Calculated properties

According to HISS+SOC, AlInAsSb (Pmm2) has a unit cell volume of 225.0 Å³ and a number of formula units Z of 2.

At the r2SCAN level, CrAuAl2 (P4/mmm) shows a unit-cell volume of 60.16 Å³ and a number of atoms in the cell of 4.

According to HSE06, GaAl3Hg2Se4Te4 (C2) has a unit-cell volume of 827.3 Å³ and a number of formula units Z of 2.

According to PBE, In2PtBa (Cmcm) has a unit cell volume of 440.8 Å³ and a number of formula units Z of 4.

According to r²SCAN+U, MoV7Mg32O40 (P2/m) has a conventional cell volume (Z = 1) of 768.8 Å³ and a volume per atom of 9.610 Å³.

At the r²SCAN+rVV10 level, Rb6As2Te7 (P-1) shows a volume of the conventional unit cell (15 atoms) of 557.1 Å³.

At the PBE level, ZnSc2Si2 (P4/mbm) shows a cell volume (10 atoms) of 173.5 Å³.

At the r²SCAN+D4 level, GeTe (P6_3/mmc) shows a unit cell volume of 106.0 Å³ and a number of atoms in the cell of 4.